First-principles data

| compound | symmetry | functional | remark | total spin moment [μB/formula unit] |
|---|---|---|---|---|
| B1 Hf3 N5 | Pnma | r²SCAN | - | 0.00 |
| Cr4 La1 Mn3 O12 | Im3̄ | r²SCAN | - | 0.00 |
| K2 O3 Pb2 | I2₁3 | r²SCAN | - | 0.00 |
| Ag1 Ni1 O8 W2 | C2/c | r²SCAN | another spin order may be lower | 1.9 |
| Cr1 Mn1 Se2 | Imm2 | GGA-PBE | another spin order may be lower | 7.85 |
| Ba2 P1 | Fm3̄m | r²SCAN+rVV10 | the magnetic order is undecided | 0.68 |
| Co3 Fe2 | P3m1 | BLYP | another spin order may be lower | 8.77 |
| BaCu2O2Br | I4/m | r²SCAN+rVV10 | - | 0.00 |
| La6BiS4 | Cmcm | r²SCAN+rVV10 | - | 0.00 |
| F6 K1 Mn1 Rb1 | F4̄3m | r²SCAN+U | the magnetic order is undecided | 3.00 |
| Ba7 K8 Nb8 S32 Sn1 | Pm | HSEsol | - | 0.00 |
| Rb1 Sc1 Se2 | P6₃/mmc | r²SCAN+rVV10 | - | 0.00 |
| Ga2 O5 Sn2 | C2/m | r²SCAN+rVV10 | - | 0.00 |
| SnFeH | Pmma | PBEsol+SOC | another spin order may be lower | 0.99 |
| As1 Ca2 Cl5 Mn2 | R3̄m | r²SCAN+U+rVV10 | - | 0.00 |
| CoPd7 | I4/mmm | r²SCAN | - | 4.4 |
| Au6 Si3 Y2 | P6̄2m | r²SCAN | - | 0.00 |
| epsilon-Cu₃Sb | Pmmn | r²SCAN | - | 0.00 |
| PbMn2O4 | Ama2 | r²SCAN+U+rVV10 | - | 0.00 |
| LiBeF3 | Cc | r²SCAN+rVV10 | - | 0.00 |
| F6 Li3 Lu1 | R3 | r²SCAN+rVV10 | - | 0.00 |
| Cs2Cr3S4 | Cm | r²SCAN | - | 0.00 |
| Cr3 K2 O8 Sb1 | C2/m | r²SCAN+U | - | 0.00 |
| Ga1 Si1 Ti1 | Cmcm | r²SCAN | - | 0.00 |
| Ag1 B1 F4 | Pnma | r²SCAN+rVV10 | - | 0.00 |
| Al1 Bi2 Fe1 O6 | P4/mmm | GGA-PBEsol | doubtful; another spin order may be lower | 2.45 |
| Ni3 Rh2 | Immm | HSE | doubtful: the cell isn't fully relaxed | 4.96 |
| NiZnAl4 | R-3m | GGA-PBEsol | - | 0.00 |
| Ca1 Sr1 Zn2 | Pmc2₁ | r²SCAN+rVV10 | - | 0.00 |
| Fe1 Zn4 Zr5 | P4/mmm | WC | other calculations of this phase find no net moment | 0.58 |
| In1 Mn2 O6 Sb1 | R3 | r²SCAN+U | - | 0.00 |
| Ge3 Ru4 V1 | I4/mmm | SCAN | other calculations of this phase find no net moment | 0.87 |